First-principles data

CdCl2-type nickel dioxide by r²SCAN+U+rVV10 shifted to the HSE06 gap -> onset of direct absorption at 1 per μm 2.96 eV, calculated onset above band gap 0.26 eV, onset of direct absorption at 10 per μm 3.03 eV, direct absorption at 589 nm 0.00 per μm, efficiency of an ideal solar cell 0.5 μm thick by direct absorption 4.6 %
Sr2BiSbO6 in Pn-3 by r2SCAN -> mean Bader basin volume (Sr) 17.4 Å³, mean Bader basin volume (Bi) 16.5 Å³, mean Bader basin volume (Sb) 8.9 Å³, mean Bader basin volume (O) 14.8 Å³
Ba$_{2}$SbO$_{2}$Se$_{2}$ in I4/mmm by r2SCAN -> reflectance (450 nm) 25 %, reflectance (550 nm) 21 %, reflectance (633 nm) 21 %, reflectance (650 nm) 21 %
La$_{2}$Pb$_{4}$O$_{7}$ in P$\bar{1}$ by r²SCAN+rVV10 -> electron mass (at 5° from [1−10]) 0.53 m_e, electron mass (at 6° from [110]) 0.68 m_e, electron mass (normal to the ab plane) 26 m_e
CaEuV2O6 in Pmn21 by r²SCAN+U -> magnetisation 0.69 T, spin polarisation at Fermi level 81 %
RbLaNb2O7 in Imma, electrons by HSE06 + spin-orbit coupling -> Seebeck coefficient at 300 K (doping 1e+18 per cm³) -543 μV/K, Seebeck coefficient at 300 K (doping 1e+19 per cm³) -345 μV/K, Seebeck coefficient at 300 K (doping 1e+20 per cm³) -150 μV/K, Seebeck coefficient at 300 K (doping 1e+21 per cm³) -22 μV/K
rock-salt cadmium oxide, -1% biaxial strain in the (001) plane by HSE06 -> calculated band gap 0.86 eV [experiment: unstrained CdO (Fm-3m): optical gap = 2.1 eV (mostly optical values, may exceed electronic gap)]
GaCsTe$_{2}$ in C2/c by r²SCAN+rVV10 -> shear modulus 8.9 GPa, Young's modulus 23.4 GPa, Poisson ratio 0.32, density 4.88 g/cm³, hydrostatic bulk modulus 21.3 GPa, universal anisotropy index 1.4
Sn$_{2}$In$_{3}$AgS$_{8}$ in R3m by r2SCAN -> interband onset 0.85 eV, sunlight absorbed by an opaque piece 73 %, daylight through a 10 nm film 67 %, width of hyperbolic range 0.00 eV, mean interband ε2 from 800 to 2500 nm 3.1
Ni4PtIn in F-43m by r2SCAN -> nearest neighbours (Ni–Ni) 2.36 Å, nearest neighbours (Ni–In) 2.79 Å, nearest neighbours (Ni–Pt) 2.79 Å
BiMg$_{3}$Sb in P3m1 by Boltzmann equation in r²SCAN -> mean width of the phonons, as a share of their frequency, at 300 K by the Boltzmann equation in r2SCAN 9.64 %
Cu$_{2}$Tl$_{2}$TeO$_{6}$ in C2/m by r2SCAN -> nearest neighbours (Te–O) 1.93 Å, nearest neighbours (Cu–O) 1.97 Å, nearest neighbours (Tl–O) 2.68 Å
IrRh2Zn in I-4m2 by r2SCAN -> lattice constant a 3.811 Å, lattice constant c 7.554 Å
GaSiAsSe in P3m1 by r²SCAN and r²SCAN+rVV10 -> largest Pockels coefficient 0.54 pm/V, largest n3r 12.3 pm/V, largest n3r over the permittivity along the field 1.34 pm/V
microcline (AlKSi$_{3}$O$_{8}$), electrons in the conduction band by r²SCAN + spin-orbit coupling -> Seebeck coefficient at 300 K (doping 1e+18 per cm³) -406 μV/K, Seebeck coefficient at 300 K (doping 1e+19 per cm³) -215 μV/K, Seebeck coefficient at 300 K (doping 1e+20 per cm³) -69 μV/K
BNH in Cm by r²SCAN+rVV10 -> net moment 0.00 μB per atom
BiGa$_{4}$Au$_{3}$Sr$_{2}$ in P$\bar{4}$m2 by r2SCAN -> width of hyperbolic range 0.00 eV, mean interband ε2 from 800 to 2500 nm 47
IrHg$_{2}$Na$_{2}$O$_{6}$ in C2/m by r2SCAN -> electrons per atom (filled shells, Hg 5d) 9.7, band centre from the valence band top (filled shells, Hg 5d) -6.28 eV, electrons per atom (filled shells, Ir 5d) 6.1, band centre from the valence band top (filled shells, Ir 5d) -4.48 eV, electrons per atom (filled shells, O 2p) 5.0, band centre from the valence band top (filled shells, O 2p) -2.76 eV
RhCr$_{2}$Ag$_{2}$S$_{6}$ in C2/m by r2SCAN -> net moment 0.45 μB per atom
Zn$_{2}$Cd$_{3}$Mg$_{3}$Se$_{8}$ in P$\bar{4}$, point defect In$_{Cd}$ (site 2 of 2), 1 in 6 by LDA (remark: doubtful: it includes the strain energy of another functional's geometry) -> substitution energy 0.82 eV
PdZr$_{5}$Sb$_{3}$ in P6$_{3}$/mcm by r2SCAN -> resistivity times mean free path along worst axis 45.0 ×10⁻¹⁶ Ω m²
Cu(C$_{2}$SO$_{4}$F$_{3}$)$_{2}$·4H$_{2}$O in P$\bar{1}$ by r²SCAN+rVV10 -> site moments (Cu) 0.72 μB
NaPrS2 in R-3m by r2SCAN -> mean Bader basin volume (Na) 9.7 Å³, mean Bader basin volume (Pr) 19.8 Å³, mean Bader basin volume (S) 35.1 Å³
ThCN in C2/m by r2SCAN -> shear modulus 36.7 GPa, Young's modulus 98.9 GPa, Poisson ratio 0.35, density 8.42 g/cm³, hydrostatic bulk modulus 92.4 GPa, universal anisotropy index 2.4